Within PBEsol, Ti4C2PSe (No. 187) is found to have a volume of the conventional unit cell (8 atoms) of 101.0 Å³ and a volume per atom of 12.63 Å³.

Within rev-vdW-DF2, zinc dichloride (No. 166) is found to have a volume of the conventional unit cell (hexagonal axes) of 190.4 Å³, a number of atoms in the cell of 9 and a volume per atom of 21.16 Å³.

Bi3InSn2Se8 (No. 12) was studied in r2SCAN+rVV10, where its volume of the conventional unit cell (28 atoms) equals 791.8 Å³ and its volume per atom equals 28.28 Å³.

Within LDA, Ta3In (No. 123) is found to have a volume of the conventional unit cell (Z = 1) of 71.75 Å³.

manganese bismuth (No. 194) was studied in rVV10, where its volume of the conventional unit cell (Z = 2) equals 94.74 Å³.

Within RPBE, ScInN2 (No. 123) is found to have a volume of the conventional unit cell of 50.05 Å³ and a number of formula units Z of 1.

Within vdW-DF, In3GaTe4 (No. 97) is found to have a volume of the conventional unit cell of 585.6 Å³ and a number of formula units Z of 2.

Within HSE06, Mn11ScGe11O33(BO3) (No. 1) is found to have a volume of the conventional unit cell (60 atoms) of 706.8 Å³.